| compound | space group | method | remark | result |
|---|---|---|---|---|
| AgIn₂AsS₂ | I4̄m2 | r2SCAN | - | volumetric mass density 5.09 g/cc; formation energy with respect to competing phases 33 meV per atom; E_coh 3.23 eV per atom |
| Ga₂As₂STe₅ | R3m | r²SCAN+rVV10 | - | volumetric mass density 6.083 g/cc; mean NN distance 2.744 Å; cell parameter a 3.940 Å; lattice constant c 58.45 Å; Ga-site bond distance averaged over the first neighbor shell 2.712 Å |
| WCo7 | P-6m2 | r2SCAN | - | volumetric mass density 11.2 g/cc |
| Ca₂GeAs₂ | Cmc2₁ | r2SCAN | elastically unstable | volumetric mass density 4.13 g/cc |